Computed values

| Compound | Space group | Method | Result |
|---|---|---|---|
| La₂NIBr₂ | C2/m | r²SCAN+rVV10 | electron density of states mass 2.3 m_e; effective density of conduction states at 300 K 8.8e+19 per cm³; distance to the next conduction band 1.20 eV; hole mass 2.5 m_e; hole density of states mass 6.1 m_e; effective density of valence states at 300 K 3.8e+20 per cm³ |
| C₁₄H₈CuN₄S₂ | C2/c | r²SCAN+rVV10 | electron density of states mass 15 m_e; effective density of conduction states at 300 K 1.4e+21 per cm³; distance to the next conduction band of its spin 0.00 eV; distance to the conduction bottom of the other spin 0.70 eV; hole mass 13 m_e; hole density of states mass 6.3 m_e |
| Ba₂CuWO₆ | I4/mmm | r²SCAN | electron density of states mass 8.7 m_e; effective density of conduction states at 300 K 6.4e+20 per cm³; distance to the next conduction band of its spin 1.56 eV; hole mass 1.9 m_e; hole density of states mass 7.6 m_e; effective density of valence states at 300 K 5.2e+20 per cm³ |
| Li₃Mn₄O₈ | C2/m | r²SCAN+U | electron density of states mass 4.2 m_e; effective density of conduction states at 300 K 2.2e+20 per cm³; distance to the next conduction band of its spin 0.47 eV; distance to the conduction bottom of the other spin 0.00 eV; hole mass 3.5 m_e; hole density of states mass 3.8 m_e |